{"formula": "CsGeScSe3", "sg": "No. 11", "xc": "r²SCAN+rVV10", "electron effective mass [mₑ]": 0.44}
{"formula": "Al2NP", "sg": "No. 160", "case": "+0.8% equibiaxial strain in (10-10)", "xc": "rev-vdW-DF2", "theoretical band gap [eV]": 0.00}
{"formula": "C20H20AsF6O4S8", "sg": "No. 2", "xc": "r²SCAN+rVV10", "R(450 nm) [%]": 16, "R(550 nm) [%]": 11, "R(633 nm) [%]": 8, "R(650 nm) [%]": 7}
{"formula": "Bi2PtSr6", "sg": "No. 189", "xc": "r²SCAN+rVV10", "Fermi-level density of states g(E_F) in the presence of SOC [per eV per atom]": 0.29}
{"formula": "AlBiO3", "sg": "No. 160", "xc": "r²SCAN", "energy above the ground-state hull [meV/atom]": 57, "cohesive energy per atom [eV/atom]": 5.14, "density [g/cc]": 8.40, "formation energy with SOC [eV/atom]": -2.168, "experiment": "AlBiO3 (perovskite, R3c): density = 8.201 g/cm³ (from unit-cell volume)"}
{"formula": "F6MnNa2", "sg": "No. 162", "case": "(10-10)-layered antiferromagnetic order", "xc": "G0W0+BSE", "binding energy E_b of the lowest-energy direct exciton [eV]": 5.226, "excitation energy of the lowest-lying bright excitonic state [eV]": 5.191}
{"formula": "CaHf2ZrN4", "sg": "Imma", "xc": "r²SCAN", "modulus of the zirconium nuclear quadrupole coupling e²Qq/h [MHz]": 5.95, "max. NQR freq. (Zr) [MHz]": 1.70}
{"formula": "I3Sc", "sg": "No. 148", "xc": "r²SCAN+rVV10", "χ (monolayer) [eV]": 4.06, "monolayer thickness between outermost atomic centers [Å]": 3.35, "lattice strain on going from bulk to free-standing monolayer [%]": 0.3, "centre-to-centre layer separation in the crystal [Å]": 6.80, "shortest interatomic distance between layers [Å]": 4.18}